Simulation summary

CoFeHfTa [#216]
functional: r²SCAN
L*: 77
color coordinate a*: 0.00
b* value: 1
CIELAB chroma: 1

Bi<sub>2</sub>Br<sub>7</sub>Cs [#2]
functional: r2SCAN+rVV10
E above hull: 0.0 meV per atom
energy of cohesion: 2.72 eV atom⁻¹
D<sub>calc</sub>: 5.15 g/cm3
formation energy with SOC: -1.029 eV atom⁻¹

amorphous B0.8Al0.2O1.5 on GaN
functional: dielectric-dependent PBE0
remark: a learned potential made the glass
calculated forbidden gap width of the dielectric: 9.32 eV

Al<sub>2</sub>CaGe<sub>2</sub>O<sub>8</sub> [#147]
functional: rigid-ion Morse (force field)
G<sub>Hill</sub>: 43.00 GPa
polycrystalline Young's modulus (Hill): 113.2 GPa
elastic stiffness constant C<sub>11</sub>: 179.5 GPa
elastic stiffness constant C<sub>12</sub>: 92.93 GPa
elastic stiffness constant C<sub>13</sub>: 52.73 GPa
elastic stiffness constant C<sub>33</sub>: 172.9 GPa